Crystal & Space group & Method & Undoped conductivity over relaxation time (900 K) [×10¹⁸ per Ω m s] \\
\hline
La$_2$PtO$_4$ & Cmce, orthorhombic & HSE06 + SOC & 0.00026 \\